First-principles data

compound	symmetry	method	remark	calculated smallest direct gap [eV]	measured
hexagonal erbium zinc phosphide ErZn3P3	P6_3/mmc, #194	DFT-HSE06	4f levels left out	2.03	-
tetragonal barium titanate	P4mm, #99	DFT-HSE06	-	3.69	smallest direct gap = 3.05 eV (298 K, optical absorption)